First-principles data

PBEsol+DMFT gives a film with its surfaces parallel to the (100) planes of chromium diphosphide (CrP2) (about 7 Å thick) an electronic heat capacity coefficient of 4.926 mJ/(mol K²).

PBEsol+DMFT gives NiP in Cmcm an electronic heat capacity coefficient of 1.948 mJ/(mol K²).

r²SCAN+rVV10 gives Ba6IrP2Br3 in C2/m a heat capacity at constant volume (50 K) of 172 J/(mol K), a heat capacity at constant volume (100 K) of 248 J/(mol K), a heat capacity at constant volume (200 K) of 284 J/(mol K), a heat capacity at constant volume (298 K) of 292 J/(mol K), a heat capacity at constant volume (600 K) of 298 J/(mol K) and a heat capacity at constant volume (1000 K) of 299 J/(mol K).

DFT-r2SCAN gives LaYRu4P4 in P4/mmm an E_hull of 0.0 meV atom⁻¹, a cohesion energy of 5.82 eV atom⁻¹, a D(E_F) of 0.37 per eV per atom, a bare electronic specific heat coefficient γ of 8.7 mJ/(mol K²) and a volumetric mass density of 7.52 g/cc.

Experimentally, Mo0.5Re0.5 (alloy) has a Sommerfeld coefficient of 4.4 mJ/(mol K²). r²SCAN with the coupling to phonons gives MoRe in Pm-3m an electronic specific heat coefficient γ calculated with r2SCAN of 9.93 mJ/(mol K²).

DFT-r2SCAN gives TaNbAs2 in Imm2 a minimum optical phonon frequency ω_min at the Γ point (imaginary modes negative) of 132.8 cm⁻¹, a mean linear expansion coefficient α at 300 K of 6.206 ×10⁻⁶ K⁻¹, a mean Gruneisen parameter ⟨γ⟩ (300 K) of 1.514, a molar heat capacity at constant pressure and 300 K of 92.92 J/(mol K) and an entropy (298.15 K) of 115.68 J/(mol K).

PBEsol+DMFT gives a (110) film of Ti3WRu2 (about 9 Å thick) an electronic heat capacity coefficient of 16.476 mJ/(mol K²).

DFT-r2SCAN gives GdRhPt in Imma an E_hull of 1 meV atom⁻¹, a cohesion energy of 6.00 eV atom⁻¹, a D(E_F) of 0.76 per eV per atom, a bare electronic specific heat coefficient γ of 5.40 mJ/(mol K²), a volumetric mass density of 13.79 g/cc and a heat of formation with spin-orbit effects included of -0.955 eV atom⁻¹.

DFT-r2SCAN gives Ag2CuAsS4 in I-4 a heat capacity at constant volume (50 K) of 70.4 J/(mol K), a heat capacity at constant volume (100 K) of 120.8 J/(mol K), a heat capacity at constant volume (200 K) of 168.8 J/(mol K), a heat capacity at constant volume (298 K) of 184.0 J/(mol K), a heat capacity at constant volume (600 K) of 195.2 J/(mol K) and a heat capacity at constant volume (1000 K) of 198.4 J/(mol K).

DFT-r2SCAN predicts that YPtCuGe2 in I-4m2 has an E_hull of 18 meV atom⁻¹, a cohesion energy of 5.02 eV atom⁻¹, a D(E_F) of 0.33 per eV per atom, a bare electronic specific heat coefficient γ of 3.90 mJ/(mol K²), a volumetric mass density of 9.33 g/cc and a heat of formation with spin-orbit effects included of -0.723 eV atom⁻¹.

PBEsol+DMFT gives the (100) surface of Ti2Pt2In in P4/mbm (3.7 Å film) an electronic heat capacity coefficient of 29.245 mJ/(mol K²).

r²SCAN+rVV10 predicts that RaVSeS2 in Amm2 has an E_hull of 25 meV atom⁻¹, a cohesion energy of 4.67 eV atom⁻¹, a D(E_F) of 0.43 per eV per atom, a bare electronic specific heat coefficient γ of 5.10 mJ/(mol K²), a volumetric mass density of 5.83 g/cc and a heat of formation with spin-orbit effects included of -1.576 eV atom⁻¹.

In experiments on CoSi2 (Fm-3m), the Sommerfeld coefficient is 3.69 mJ/(mol K²) (low-temperature specific heat). PBEsol+DMFT predicts that fluorite-type cobalt disilicide (CoSi2) has an electronic heat capacity coefficient of 2.607 mJ/(mol K²).

a learned potential, harmonic, at constant volume, without any electrons' part, on a structure that the potential relaxed and DFT didn't predicts that CaNdNiTaO6 in Pc has a MLIP harmonic C_V(298 K) of 197 J/(mol K).

DFT-r2SCAN predicts that LaNi2Al5 in Immm has a heat capacity at constant volume (50 K) of 32.8 J/(mol K), a heat capacity at constant volume (100 K) of 95.2 J/(mol K), a heat capacity at constant volume (200 K) of 157.6 J/(mol K), a heat capacity at constant volume (298 K) of 178.4 J/(mol K), a heat capacity at constant volume (600 K) of 193.6 J/(mol K) and a heat capacity at constant volume (1000 K) of 197.6 J/(mol K).

ab initio molecular dynamics (r²SCAN, at a learned potential's melting point) gives strontium digallide (SrGa2) in P6/mmm (temperature: melting, phases: both) a melting enthalpy ΔH_m from first-principles molecular dynamics of 80.7 kJ/mol, a volume change on melting of 8.2 %, a DFT-MD liquid density ρ_L at the computed T_m of 4.19 g/cc, a liquid-phase diffusion constant ⟨D⟩ averaged over all atoms at the computed melting point, from DFT-MD of 3.7 10⁻⁵ cm²/s, a N(E_F) of the liquid at the calculated T_m (AIMD) of 0.52 per eV and atom and a volume of the solid at the calculated melting point from ab initio molecular dynamics of 27.71 A^3/atom.